DFT results

[HSE06] Cd3Zn2STe4 in Cm, at 2 GPa: longest Te–X distance (X = first-shell neighbor) = 2.811 Å, ΔV/V0 = -3.942 %
[r2SCAN+D3(BJ)] Sc2Sb2Se3Te3 in Pm, at 2 GPa: longest Te–X distance (X = first-shell neighbor) = 3.027 Å, ΔV/V0 = -5.563 %